Calculated properties

formula	symmetry	case	theory	remark	result
TiRu₂OsAl₂	#123	-	DFT (r2SCAN)	-	net magnetic moment 0.00 μB/atom
YPSe₂S₂	#2	-	r2SCAN + spin-orbit coupling	-	undoped conductivity over relaxation time (900 K) 0.00025 ×10¹⁸ per Ω m s
PbIF	P4/nmm	-	r2SCAN+rVV10	-	rms displacement at 298 K (Pb, c) 0.170 Å; rms displacement at 298 K (Pb, perpendicular to c) 0.130 Å; rms displacement at 298 K (I, c) 0.158 Å; rms displacement at 298 K (I, perpendicular to c) 0.126 Å; rms displacement at 298 K (F, c) 0.164 Å; rms displacement at 298 K (F, perpendicular to c) 0.131 Å
TlYTe₂O₈	#15	-	DFT (r2SCAN)	-	mean Bader charge (Tl) 0.81 e; mean Bader charge (Y) 2.33 e; mean Bader charge (Te) 3.42 e; mean Bader charge (O) -1.25 e
SrZnOS	Cmcm	-	r2SCAN + spin-orbit coupling	-	valence spin splitting 0.00 meV; valence spin splitting coefficient α 0.00 eV Å; conduction spin splitting 0.00 meV; conduction spin splitting coefficient α 0.00 eV Å
Ni₂Rh₃Ir	#123	-	r2SCAN + spin-orbit coupling	-	orbital moments (spins along c, Ni) 0.065 μB; orbital moments (spins along a, Ni) 0.047 μB
LiSiB₆	#64	-	DFT (r2SCAN)	-	electron density of states mass 0.93 m_e; effective density of conduction states at 300 K 2.2e+19 per cm³; distance to the next conduction band 0.96 eV; hole mass 1.4 m_e; hole density of states mass 3.0 m_e; effective density of valence states at 300 K 1.3e+20 per cm³
amorphous silicon-nitrogen-hydrogen (45 at.% Si, 7 at.% N and 48 at.% H, 2.091 g/cc)	-	-	r2SCAN+rVV10	a learned potential made the glass	Young's modulus 74.0 GPa; mean bond length 2.171 Å; formation energy 0.0318 eV/atom; pressure 7.5 GPa
BaAg2Ga	R-3m	-	DFT (r2SCAN)	-	reflectance (450 nm) 37 %; reflectance (550 nm) 64 %; reflectance (633 nm) 65 %; reflectance (650 nm) 65 %
SrAg₂O₂	#141	-	DFT (r2SCAN)	-	field gradient Vzz (Ag) -20.5 ×10²¹ V/m²; field gradient's asymmetry (Ag) 0.47; field gradient Vzz (Sr) -11.6 ×10²¹ V/m²; field gradient's asymmetry (Sr) 0.00; quadrupole coupling size (Sr) 85.8 MHz; highest NQR line (Sr) 14.3 MHz
LaY₃Ag₄	#123	-	DFT (r2SCAN)	-	elastic constant (C11) 104 GPa; elastic constant (C12) 42.8 GPa; elastic constant (C13) 54.5 GPa; elastic constant (C33) 92.5 GPa; elastic constant (C44) 27.8 GPa; elastic constant (C66) 21.8 GPa
Y6AsO12	R-3	-	DFT (r2SCAN)	-	mean Bader charge (Y) 2.23 e; mean Bader charge (As) 2.80 e; mean Bader charge (O) -1.35 e
SrAl	#63	-	DFT (r2SCAN)	-	permittivity at 633 nm (ε1) -1.6; permittivity at 633 nm (ε2) 12
Ca₆Bi₂AsP	#14	v_P, in the growth that favours it most	r2SCAN+rVV10 with HSE06 band edges	-	formation energy with Fermi level in mid gap 1.48 eV
PtGe₂ (110) deposited on TiPtGe (110)	-	-	r2SCAN+rVV10 with HSE06 band edges	this method failed a lab check: a barrier's change between two metals on one substrate	electron barrier 1.00 eV; hole barrier 0.503 eV
Gd₂AsN	#123	-	PET-OMat-S (machine-learned potential)	-	lowest optical phonon at the zone centre (negative if imaginary) -190.8 cm⁻¹
NbAsO₅	#129	-	PET-MAD-S 1.6 (machine-learned potential)	-	shear modulus (Hill average) 53.80 GPa; Young's modulus (Hill average) 135.8 GPa; elastic constant C11 253.5 GPa; elastic constant C12 53.89 GPa; elastic constant C13 54.40 GPa; elastic constant C33 101.2 GPa
RbK₃Sb₂O₅	#8	-	r2SCAN shifted to the HSE06 gap	-	refractive index at 589 nm (at 16° from a) 1.76; refractive index at 589 nm (at 24° from c) 1.84; refractive index at 589 nm (along b) 1.85
KBiCu₂S₃	#2	-	DFT (r2SCAN)	-	elastic constant (C45) 0.8 GPa; elastic constant (C46) 0.5 GPa; elastic constant (C56) -0.6 GPa
Cs₃Y₂I₉	#194	-	r2SCAN+rVV10	elastically unstable	density 4.48 g/cm³
I4mm BaSrTi2O6(100) [perovskite (110)] on P-4m2 InGaAs2(112) [zincblende (110)]	-	-	r2SCAN+rVV10 with HSE06 band edges	-	valence offset (film less substrate) -3.34 eV; conduction offset (film less substrate) -0.60 eV
ThTe3	P21/m	electrons	HSE06 + spin-orbit coupling	-	Seebeck coefficient at 300 K (doping 1e+18 per cm³) -523 μV/K; Seebeck coefficient at 300 K (doping 1e+19 per cm³) -327 μV/K; Seebeck coefficient at 300 K (doping 1e+20 per cm³) -150 μV/K; Seebeck coefficient at 300 K (doping 1e+21 per cm³) -45 μV/K
CaRh₂P₂	#154	-	DFT (r2SCAN)	-	electron density of states mass 0.45 m_e; effective density of conduction states at 300 K 7.6e+18 per cm³; distance to the next conduction band 0.33 eV; hole mass 1.1 m_e; hole density of states mass 4.3 m_e; effective density of valence states at 300 K 2.3e+20 per cm³
Mo₃Co₃Ru₂	#25	-	AM05	-	net magnetic moment 0.33 μB/atom